First-principles data

At the HSE level, O3RbTiTl [Cmcm] shows a calculated electronic band gap of 4.12 eV. At the r²SCAN level, MgZn3Hf4N8 [C2] shows a calculated electronic band gap of 2.60 eV. At the MN15-L level, Na3Se3TaTe [Cmc21] shows a calculated electronic band gap of 1.49 eV. According to GGA-PBEsol, AgCu3Te4Ti [I222] (biaxial ε∥ = -2.4%, (001) plane) has a calculated electronic band gap of 0.79 eV. At the HSE06+D3(BJ) level, C20H17N3O3 [P1] shows a calculated electronic band gap of 4.12 eV. At the HSE level, CrHo2S4 [Pca21] (remark: 4f levels left out) shows a calculated electronic band gap of 1.22 eV. According to AM05, Ca2CdIr4Si3 [P-4m2] has a calculated electronic band gap of 0.00 eV. According to r²SCAN, Ba8La [I4/mmm] has a calculated electronic band gap of 0.00 eV. At the HSE06+D3 level, C5H5NO3S [P21/c] (at 3 GPa) shows a calculated electronic band gap of 4.27 eV. According to HSE, Cs4AsF [C2/c] has a calculated electronic band gap of 0.41 eV. At the HSE level, Mg2MnN4Re [I-42m] shows a calculated electronic band gap of 0.62 eV. According to HSE, CrN2TiW2 [P4mm] has a calculated electronic band gap of 0.00 eV. According to r²SCAN, Mg2Ni5P3 [Cmc21] has a calculated electronic band gap of 0.00 eV. According to HSE, GeMnNi2O6 [R3] has a calculated electronic band gap of 1.97 eV. At the HSE level, AlZn [P4/nmm] shows a calculated electronic band gap of 0.00 eV. At the HSE12 level, GaAlBNAs2 [Cm] shows a calculated electronic band gap of 0.00 eV. At the HSE level, CdMg2O4Zn [P4mm] (biaxial ε∥ = -1.5%, (001) plane) shows a calculated electronic band gap of 1.80 eV. According to HSE, Br6CsGaZr [P-31c] has a calculated electronic band gap of 2.87 eV. According to HSE, GePb2SSe5 [P3m1] has a calculated electronic band gap of 0.00 eV. According to HSE, Ra2LuNpO6 [Fm-3m] has a calculated electronic band gap of 3.05 eV. According to HSE, BrInS [P21/c] has a calculated electronic band gap of 3.22 eV. At the r²SCANh+SOC level, O4SnTi [I-4m2] shows a calculated electronic band gap of 3.64 eV. At the HSE level, AlIn3Sb4 [R3m] shows a calculated electronic band gap of 0.68 eV. At the HSE level, wurtzite SeZn [P63mc] shows a calculated electronic band gap of 2.38 eV. In the lab, it shows a band gap of 2.8 eV (wurtzite, 0 K, direct). According to HSE, SrCu2O2 [I41/amd] (on the r2SCAN structure) has a calculated electronic band gap of 3.17 eV. In the lab, it shows a band gap of 3.2 eV (p-type). According to HSE, O3RbRu [R-3m] has a calculated electronic band gap of 0.00 eV. At the HSE level, NaInO2 [R-3m] (-2.4% uniaxial strain along [1-100], other dimensions held) shows a calculated electronic band gap of 3.67 eV. In experiments on unstrained NaInO2 (R-3m), the band gap is 3.9 eV (powder). At the r²SCAN level, Sc12Mg3Hf [P4/mmm] shows a calculated electronic band gap of 0.00 eV. At the PBEsol+D3 level, Al2SeSCl2 [Pm] shows a calculated electronic band gap of 3.42 eV. At the HSE level, CsCuNpS3 [Cmcm] (uniaxial strain ∥ [010]: +2%) (remark: doubtful) shows a calculated electronic band gap of 1.87 eV. According to mTASK, Cu2In2S3Te [C2] (sheared by +3.6% between the [100] and [010] axes) has a calculated electronic band gap of 0.85 eV. At the r²SCAN50 level, Al3Ga2InSb6 [P3m1] (biaxial ε∥ = -1%, (11-20) plane) shows a calculated electronic band gap of 2.81 eV.